DFT results

compound; space group; theory; result
Ni2Ag4TeO7; C2; r²SCAN+U; unit cell volume (28 atoms) 385.6 Å³
Cs6BaBr8 (cesium barium bromide); R-3; r²SCAN+rVV10; "unit cell volume (hexagonal axes, Z = 3) 2003 Å³; volume per atom 44.51 Å³"
intermetallic TaMo4; I4/m; DFT (LDA); unit cell volume (Z = 2) 155.1 Å³
KAlO2; Fd-3m; DFT-r2SCAN; "unit cell volume (32 atoms) 513.6 Å³; volume per atom 16.05 Å³"
BaAgAs (barium silver arsenide); P-6m2; r²SCAN+rVV10; "unit cell volume 246.0 Å³; number of formula units Z 3"
intermetallic CaPd12; P6/mmm; DFT-r2SCAN; "unit cell volume 213.8 Å³; number of atoms in the cell 13; volume per atom 16.45 Å³"
intermetallic Ca2RhZn2; Immm; DFT-r2SCAN; "unit cell volume 214.1 Å³; number of formula units Z 2"
Cu2Se; C2/m; rVV10; "unit cell volume 205.0 Å³; number of formula units Z 4; volume per atom 17.08 Å³"